Computed values

Formula & Symmetry & Method & Longest Te–X distance (X = first-shell neighbor) [Å] \\
\hline
Be2STe3Zn2 & Pmm2, #25 & HSE06 & 2.610 \\